First-principles data

Crystal & Symmetry & Method & Plasma frequency [eV] & Rms Fermi velocity [×10⁵ m/s] & Resistivity times mean free path [×10⁻¹⁶ Ω m²] & Lowest plasma frequency [eV] & Highest plasma frequency [eV] & Resistivity times mean free path along best axis [×10⁻¹⁶ Ω m²] \\
\hline
Sc2Pd3Au4 & C2/m & DFT (r2SCAN) & 4.19 & 4.91 & 14.8 & 3.96 & 4.35 & 13.1 \\
Pt3Ru & P4/mmm, tetragonal & DFT (r2SCAN) & 6.94 & 4.87 & 5.54 & 5.89 & 7.42 & 4.81 \\
SnZrSc3 & P21/m, monoclinic & DFT (r2SCAN) & 1.43 & 1.67 & 44.0 & 1.19 & 1.54 & 38.1 \\
SnGaCa2 & P21/m, monoclinic & DFT (r2SCAN) & 2.61 & 4.48 & 34.7 & 1.47 & 3.51 & 21.1 \\
Pd12Zn3In & P4/mmm & DFT (r2SCAN) & 4.86 & 3.79 & 9.92 & 4.31 & 5.11 & 9.07 \\
Ga2Ir2NiCoTi2 & P-4m2, tetragonal & DFT (r2SCAN) & 3.45 & 3.65 & 15.4 & 3.44 & 3.47 & 15.3 \\
Ga6CuY & P4/mmm, tetragonal & DFT (r2SCAN) & 4.59 & 8.88 & 22.2 & 3.44 & 5.07 & 18.7 \\
Ir2TaHfSr & I-4m2, tetragonal & DFT (r2SCAN) & 3.12 & 3.73 & 19.9 & 3.03 & 3.29 & 16.1 \\
Al2PtRhLa & P4/nmm, tetragonal & DFT (r2SCAN) & 3.71 & 4.49 & 17.6 & 2.83 & 4.08 & 14.4 \\
Ru5V7 & Cmmm, orthorhombic & DFT (r2SCAN) & 4.26 & 3.17 & 9.81 & 4.14 & 4.37 & 9.23 \\
Y2PtGa3 & Cm & DFT (r2SCAN) & 3.43 & 4.82 & 21.6 & 2.78 & 3.87 & 17.2 \\
Rh2USi2 & I4/mmm, tetragonal & DFT (r2SCAN) & 2.51 & 2.65 & 22.3 & 1.86 & 2.78 & 17.9 \\
CaPtP & I41md & DFT (r2SCAN) & 4.11 & 6.44 & 19.1 & 3.77 & 4.27 & 16.9 \\
Bi4Ag3SrBa2 & P-4m2, tetragonal & r2SCAN+rVV10 & 3.68 & 10.5 & 42.8 & 0.66 & 4.48 & 29.2 \\
LaSn2 & Cmmm & DFT (r2SCAN) & 3.98 & 6.15 & 20.6 & 3.22 & 4.54 & 15.8 \\
Mn3VS6 & R3 & DFT (r2SCAN) & 1.13 & 1.81 & 75.2 & 0.99 & 1.37 & 53.8 \\